Computed values

We ran r²SCAN on PrH2 (Fm-3m) and found that its formation energy relative to the convex hull is 0.0 meV/atom, its density of states at the Fermi energy is 0.26 per eV per atom, its Sommerfeld constant without mass enhancement is 1.83 mJ/(mol K²) and its ρ is 5.53 g/cc. As measured, it has a density of 5.65 g/cm³.
When NiAs-type AlP (temperature: 300) is calculated with PET-OMAD, anharmonic (SCPH), at 300 K, on a structure that the potential relaxed and DFT didn't, the equilibrium volume at 300 K (SCPH, MLIP) is 16.13 Å^3/atom and the vibrational entropy at 300 K from SCPH with a machine-learning potential is 48.2 J/(mol K). Experiment gives AlP (zinc blende, F-43m) a standard entropy of 47 J/(mol K) (298 K).